According to r²SCAN+rVV10, RbAgTiTe3 in P21/m has an electrons per atom (filled shells, Rb 4p) of 6.0, a band centre from the valence band top (filled shells, Rb 4p) of -11.86 eV, an electrons per atom (filled shells, Ag 4d) of 9.8, a band centre from the valence band top (filled shells, Ag 4d) of -4.83 eV, an electrons per atom (filled shells, Ti 3d) of 2.7 and a band centre from the valence band top (filled shells, Ti 3d) of -2.38 eV.
At the r2SCAN meta-GGA level, KCo5Se8 in C2/m shows an electrons per atom (filled shells, K 3p) of 6.0, a band centre from the valence band top (filled shells, K 3p) of -14.92 eV, an electrons per atom (filled shells, Co 3d) of 7.7, a band centre from the valence band top (filled shells, Co 3d) of -1.92 eV, an electrons per atom (filled shells, Se 4p) of 4.5 and a band centre from the valence band top (filled shells, Se 4p) of -3.79 eV.
According to r2SCAN meta-GGA, MoCrAl2B2 in Amm2 has an electrons per atom (filled shells, Mo 4d) of 5.4, a band centre from the Fermi level (filled shells, Mo 4d) of -3.50 eV, an electrons per atom (filled shells, Cr 3d) of 5.3, a band centre from the Fermi level (filled shells, Cr 3d) of -2.41 eV, an electrons per atom (filled shells, Al 3p) of 2.1 and a band centre from the Fermi level (filled shells, Al 3p) of -4.70 eV.
According to r²SCAN+U, BaSr3Co4O12 in P1 has an electrons per atom (filled shells, Ba 5p) of 5.9, a band centre from the valence band top (filled shells, Ba 5p) of -10.26 eV, an electrons per atom (filled shells, Co 3d) of 6.9, a band centre from the valence band top (filled shells, Co 3d) of -3.29 eV, an electrons per atom (filled shells, O 2p) of 5.0 and a band centre from the valence band top (filled shells, O 2p) of -2.28 eV.
At the r²SCAN+rVV10 level, BaAgAs in P-6m2 shows an electrons per atom (filled shells, Ba 5p) of 6.0, a band centre from the valence band top (filled shells, Ba 5p) of -13.88 eV, an electrons per atom (filled shells, Ag 4d) of 9.8, a band centre from the valence band top (filled shells, Ag 4d) of -5.21 eV, an electrons per atom (filled shells, As 4s) of 1.8 and a band centre from the valence band top (filled shells, As 4s) of -10.69 eV.
At the r2SCAN meta-GGA level, Ti2Ru5SiB2 in P4/mbm shows an electrons per atom (filled shells, Ti 3d) of 2.7, a band centre from the Fermi level (filled shells, Ti 3d) of -2.15 eV, an electrons per atom (filled shells, Ru 4d) of 7.3, a band centre from the Fermi level (filled shells, Ru 4d) of -2.87 eV, an electrons per atom (filled shells, Si 3p) of 2.7 and a band centre from the Fermi level (filled shells, Si 3p) of -4.21 eV.
According to r2SCAN meta-GGA, ScMg2 in Cmcm has an electrons per atom (filled shells, Sc 3d) of 2.1 and a band centre from the Fermi level (filled shells, Sc 3d) of -0.95 eV.
According to r²SCAN+rVV10, Pr7C3I10 in P-1 has an electrons per atom (filled shells, Pr 5d) of 2.1, an electrons per atom (filled shells, C 2p) of 3.1, an electrons per atom (filled shells, I 5p) of 5.3 and a band centre from the Fermi level (filled shells, I 5p) of -4.34 eV.
At the r2SCAN meta-GGA level, Y2CuGa in P4/mmm shows an electrons per atom (filled shells, Y 4d) of 2.1, a band centre from the Fermi level (filled shells, Y 4d) of -2.03 eV, an electrons per atom (filled shells, Cu 3d) of 9.7, a band centre from the Fermi level (filled shells, Cu 3d) of -3.14 eV, an electrons per atom (filled shells, Ga 4s) of 1.2 and a band centre from the Fermi level (filled shells, Ga 4s) of -6.33 eV.
At the r²SCAN+U level, CsCoF6 in C2/m shows an electrons per atom (filled shells, Cs 5p) of 6.0, a band centre from the valence band top (filled shells, Cs 5p) of -3.51 eV, an electrons per atom (filled shells, Co 3d) of 6.5, a band centre from the valence band top (filled shells, Co 3d) of -4.71 eV, an electrons per atom (filled shells, F 2p) of 5.5 and a band centre from the valence band top (filled shells, F 2p) of -1.69 eV.
At the r2SCAN meta-GGA level, CsMnTiS3 in P-1 shows an electrons per atom (filled shells, S 3p) of 4.9 and a band centre from the valence band top (filled shells, S 3p) of -3.53 eV.
At the r²SCAN+rVV10 level, BaLa2Se4 in I-42d shows an electrons per atom (filled shells, Ba 5p) of 6.0, a band centre from the valence band top (filled shells, Ba 5p) of -12.05 eV, an electrons per atom (filled shells, La 5d) of 1.8, an electrons per atom (filled shells, La 4f) of 0.2, a band centre from the valence band top (filled shells, La 4f) of -1.17 eV and an electrons per atom (filled shells, Se 4p) of 4.9.
According to r2SCAN meta-GGA, SrAu3Zn2 in Cmcm has an electrons per atom (filled shells, Au 5d) of 9.8, a band centre from the Fermi level (filled shells, Au 5d) of -4.79 eV, an electrons per atom (filled shells, Zn 3d) of 10 and a band centre from the Fermi level (filled shells, Zn 3d) of -7.61 eV.
At the r2SCAN meta-GGA level, ordered In0.5Al0.5F3 in R-3 shows an electrons per atom (filled shells, In 5s) of 0.4, a band centre from the valence band top (filled shells, In 5s) of -4.51 eV, an electrons per atom (filled shells, In 5p) of 0.5, a band centre from the valence band top (filled shells, In 5p) of -2.68 eV, an electrons per atom (filled shells, Al 3p) of 0.5 and a band centre from the valence band top (filled shells, Al 3p) of -2.77 eV.
According to r²SCAN+rVV10, RbNaCd3S4 in Cm has an electrons per atom (filled shells, Rb 4p) of 6.0, a band centre from the valence band top (filled shells, Rb 4p) of -10.32 eV, an electrons per atom (filled shells, Cd 4d) of 10, a band centre from the valence band top (filled shells, Cd 4d) of -7.76 eV, an electrons per atom (filled shells, S 3p) of 5.3 and a band centre from the valence band top (filled shells, S 3p) of -1.76 eV.
According to r2SCAN meta-GGA, Zr3Zn3Ga2 in Cmcm has an electrons per atom (filled shells, Zr 4d) of 3.3, a band centre from the Fermi level (filled shells, Zr 4d) of -1.54 eV, an electrons per atom (filled shells, Zn 3d) of 9.9, a band centre from the Fermi level (filled shells, Zn 3d) of -7.30 eV, an electrons per atom (filled shells, Ga 4s) of 1.3 and a band centre from the Fermi level (filled shells, Ga 4s) of -6.80 eV.
According to r2SCAN meta-GGA, Pt3Au2Ga8 in Cmmm has an electrons per atom (filled shells, Ga 4p) of 2.0 and a band centre from the Fermi level (filled shells, Ga 4p) of -4.43 eV.
At the r²SCAN+U level, Ca2FeAl2Si3O13 in P21/m shows an electrons per atom (filled shells, Fe 3d) of 5.6, a band centre from the valence band top (filled shells, Fe 3d) of -5.77 eV, an electrons per atom (filled shells, Al 3p) of 0.6, a band centre from the valence band top (filled shells, Al 3p) of -4.46 eV, an electrons per atom (filled shells, Si 3p) of 0.9 and a band centre from the valence band top (filled shells, Si 3p) of -4.62 eV.
At the r2SCAN meta-GGA level, BaIr2GaGe in P4/nmm shows an electrons per atom (filled shells, Ba 5p) of 5.9, a band centre from the Fermi level (filled shells, Ba 5p) of -13.08 eV, an electrons per atom (filled shells, Ir 5d) of 8.2, a band centre from the Fermi level (filled shells, Ir 5d) of -2.65 eV, an electrons per atom (filled shells, Ga 4s) of 1.3 and a band centre from the Fermi level (filled shells, Ga 4s) of -6.69 eV.
At the r2SCAN meta-GGA level, Cs2GeF6 in Fm-3m shows an electrons per atom (filled shells, F 2p) of 5.7 and a band centre from the valence band top (filled shells, F 2p) of -1.13 eV.
At the r²SCAN+rVV10 level, BaGa2SiSe6 in P1 shows an electrons per atom (filled shells, Ba 5p) of 6.0, a band centre from the valence band top (filled shells, Ba 5p) of -12.79 eV, an electrons per atom (filled shells, Ga 4s) of 1.0, a band centre from the valence band top (filled shells, Ga 4s) of -6.95 eV, an electrons per atom (filled shells, Ga 4p) of 1.8 and an electrons per atom (filled shells, Si 3p) of 2.3.
According to r²SCAN+rVV10, Y2AtBr2 in C2/m has an electrons per atom (filled shells, Y 4d) of 1.9, a band centre from the valence band top (filled shells, Y 4d) of -2.21 eV, an electrons per atom (filled shells, At 6p) of 5.2, a band centre from the valence band top (filled shells, At 6p) of -3.66 eV, an electrons per atom (filled shells, Br 4p) of 5.4 and a band centre from the valence band top (filled shells, Br 4p) of -4.98 eV.
According to r²SCAN+U, AgMgCo2F8 in Amm2 has an electrons per atom (filled shells, Ag 4d) of 9.4, a band centre from the valence band top (filled shells, Ag 4d) of -2.36 eV, an electrons per atom (filled shells, Co 3d) of 7.1, a band centre from the valence band top (filled shells, Co 3d) of -2.53 eV, an electrons per atom (filled shells, F 2p) of 5.7 and a band centre from the valence band top (filled shells, F 2p) of -3.86 eV.
At the r²SCAN+rVV10 level, Rb2AuGaCl6 in P1 shows an electrons per atom (filled shells, Ga 4p) of 1.5, an electrons per atom (filled shells, Cl 3p) of 5.5 and a band centre from the valence band top (filled shells, Cl 3p) of -2.48 eV.
According to r2SCAN meta-GGA, Mg3PdPt in Cmcm has an electrons per atom (filled shells, Pd 4d) of 9.7, a band centre from the Fermi level (filled shells, Pd 4d) of -3.18 eV, an electrons per atom (filled shells, Pt 5d) of 9.5 and a band centre from the Fermi level (filled shells, Pt 5d) of -3.32 eV.
According to r²SCAN+U, CoCr(BO3)2 in R-3 has an electrons per atom (filled shells, O 2p) of 4.9 and a band centre from the valence band top (filled shells, O 2p) of -4.04 eV.
At the r2SCAN meta-GGA level, HfRh5Ge in P4/mmm shows an electrons per atom (filled shells, Ge 4p) of 2.8 and a band centre from the Fermi level (filled shells, Ge 4p) of -3.89 eV.
According to r2SCAN meta-GGA, Ca2Ga2Sn2O9 in Pbcn has an electrons per atom (filled shells, Sn 5p) of 0.9, a band centre from the valence band top (filled shells, Sn 5p) of -3.35 eV, an electrons per atom (filled shells, O 2p) of 5.1 and a band centre from the valence band top (filled shells, O 2p) of -1.82 eV.
At the r2SCAN meta-GGA level, WRh2Pd4 in C2/m shows an electrons per atom (filled shells, W 5d) of 4.6, a band centre from the Fermi level (filled shells, W 5d) of -3.44 eV, an electrons per atom (filled shells, Rh 4d) of 8.2, a band centre from the Fermi level (filled shells, Rh 4d) of -2.85 eV, an electrons per atom (filled shells, Pd 4d) of 9.2 and a band centre from the Fermi level (filled shells, Pd 4d) of -3.19 eV.
At the r2SCAN meta-GGA level, NdRh2B2C in I4/mmm shows an electrons per atom (filled shells, C 2p) of 3.3 and a band centre from the Fermi level (filled shells, C 2p) of -4.12 eV.
At the r2SCAN meta-GGA level, Pd2RhSn in I-4m2 shows an electrons per atom (filled shells, Sn 5p) of 2.5 and a band centre from the Fermi level (filled shells, Sn 5p) of -4.13 eV.
According to r2SCAN meta-GGA, Y2CoNi in P21/m has an electrons per atom (filled shells, Y 4d) of 2.1, a band centre from the Fermi level (filled shells, Y 4d) of -1.83 eV, an electrons per atom (filled shells, Co 3d) of 7.9, a band centre from the Fermi level (filled shells, Co 3d) of -1.88 eV, an electrons per atom (filled shells, Ni 3d) of 8.9 and a band centre from the Fermi level (filled shells, Ni 3d) of -1.97 eV.